Calculated properties

| compound | symmetry | case | functional | result | experiment |
|---|---|---|---|---|---|
| zinc(II) oxide | No. 216 | -1% biaxial strain in the (111) plane | PBEsol on HSE06 bands + SOC | direction-averaged μe at 300 K 301.4 cm²/(V s); electron mobility (strain-plane average, 300 K) 293.9 cm²/(V s); μn (300 K, normal to strain plane) 316.5 cm²/(V s) | unstrained ZnO (adamantine, P63mc): electron mobility 200 cm²/(V s) (300 K, Hall mobility) |
| AgI3 | No. 8 | - | HSE | computed bandgap energy 0.75 eV | - |
| SrLaScO4 | No. 39 | no spin | GGA-PBE | E_form -3.27 eV/atom | - |
| SnBr2Cl4 | C222 | - | GGA-PBE | crystallographic density Dx 2.16 g/cm3; signed distance to the hull of all other phases (positive above) 18 meV per atom; cohesive energy per atom 2.35 eV/atom | - |
| KInI4 | No. 141 | - | r²SCAN | computed direct band gap 2.67 eV | - |
| La2RhPt4Si3 | Ibam | - | r²SCAN | net magnetization 0.00 μB per atom | - |
| indium(II) sulfide | No. 139 | - | r2SCAN+rVV10 | E_form -0.68 eV/atom | InS (Pnnm): formation enthalpy -138.1 kJ/mol (298.15 K) |
| Na3Sr3VAs4 | P63mc | - | r²SCAN | crystallographic density Dx 3.71 g/cm3; cohesive energy per atom 3.21 eV/atom | - |